Calculated properties

We ran DFT-LDA on monoclinic Ni₂Mg₂Si₃ (space group C2/m) (-1% [100] uniaxial strain) and found that its density of states within about 0.2 eV of the Fermi energy is 0.294 states/eV per atom.
When trigonal Ru₃Sb₂ (space group P3̄m1) is calculated with DFT-LDA, the density of states within about 0.2 eV of the Fermi energy is 0.843 states/eV per atom.
We ran DFT-LDA on trigonal Ni₂CoSi₆ (space group P3̄m1) and found that its density of states within about 0.2 eV of the Fermi energy is 0.181 states/eV per atom.
We ran optB88-vdW on V3Ni (space group Pm-3n) (+1.2% biaxial strain in the (001) plane) and found that its density of states within about 0.2 eV of the Fermi energy is 1.529 states/eV per atom.
When monoclinic Ag₅Y (space group C2/m) is calculated with HISS+SOC, the density of states within about 0.2 eV of the Fermi energy is 0.348 states/eV per atom.
We ran HSEsol on a (101̄0) slab of trigonal AlZn₂Pd₆La₃ (space group P3̄m1) (film thickness 14.7 Å) and found that its density of states within about 0.2 eV of the Fermi energy is 0.444 states/eV per atom.
We ran BLYP on V2Pd3 (space group I4/mmm) (+3% uniaxial strain along [110]) and found that its density of states within about 0.2 eV of the Fermi energy is 1.054 states/eV per atom.
We ran rMS-RPBEl on orthorhombic HfZr₃CN₃ (space group Amm2) (lattice parameters set to Zr₃NbCN₃ values) and found that its density of states within about 0.2 eV of the Fermi energy is 0.266 states/eV per atom.
We ran DFT-LDA on rhombohedral ZnNa₃F₆ (space group R3) (lattice parameters set to Na₃HgF₆ values) (remark: doubtful: the average over energy may be far from the value at the Fermi level itself, and can even change the other way) and found that its density of states within about 0.2 eV of the Fermi energy is 1.044 states/eV per atom.
We ran HSE on cubic GaGd₃O (space group Pm3̄m) (-3.6% [001] uniaxial strain) (remark: not the ground state) and found that its density of states within about 0.2 eV of the Fermi energy is 0.402 states/eV per atom, its electron spin polarization in an energy window around E_F is 35.40 %, its maximum spin magnetic moment on a single atom is 7.185 Bohr magnetons, its strain energy is 9.099 meV atom⁻¹ and its uniaxial tensile stress (negative in compression) is -3.523 GPa.
We ran DFT-LDA on hexagonal Al₃Pd₂RuZr₃ (space group P6̄2m) and found that its density of states within about 0.2 eV of the Fermi energy is 0.803 states/eV per atom.
We ran r²SCAN on CaAuNiGe2 (space group I-4m2) and found that its density of states within about 0.2 eV of the Fermi energy is 0.524 states/eV per atom.